{"formula": "Y2Cu3Si", "sg": "Pmm2", "case": "(102) surface", "xc": "r2SCAN", "remark": "on the Cu side of (102), next to Cu and Y", "E_ads(dissociated H₂, adjacent fragments, r2SCAN) [eV]": -1.19}